Simulation summary

[r2SCAN with spin–orbit coupling] monoclinic BiSb3Te6 in #8 (remark: The undoped crystal's own electrons and holes change the coefficient by 10 μV/K or more up to 10¹⁸ per cm³ at 300 K, up to 10¹⁹ at 600 K and up to 10²⁰ at 900 K, and the second set's often at heavier doping and lower temperature too. Those values hang on the gap, and on giving electrons and holes the same relaxation time. r2SCAN usually makes a gap too narrow. HSE06 gives these bands a gap of 0.12 eV): Seebeck coefficient at zero doping and T = 300 K = 55 uV/K, Seebeck coefficient at zero doping and T = 600 K = 46 uV/K, Seebeck coefficient at zero doping and T = 900 K = 33 uV/K
[r2SCAN with spin–orbit coupling] CdZn4Se5 in I-4m2: Seebeck coefficient at zero doping and T = 900 K = -649 uV/K
[r2SCAN with spin–orbit coupling] orthorhombic strontium bismuth aluminum sulfide (Sr2BiAlS5) in #36: Seebeck coefficient at zero doping and T = 900 K = -143 uV/K
[r2SCAN with spin–orbit coupling] Nb2Co2InSb in I-42d (remark: The undoped crystal's own electrons and holes change the coefficient by 10 μV/K or more up to 10¹⁹ per cm³ at 900 K, and the second set's often at heavier doping and lower temperature too. Those values hang on the gap, and on giving electrons and holes the same relaxation time. HSE06 gives these bands a gap of 0.89 eV): Seebeck coefficient at zero doping and T = 600 K = 275 uV/K, Seebeck coefficient at zero doping and T = 900 K = 127 uV/K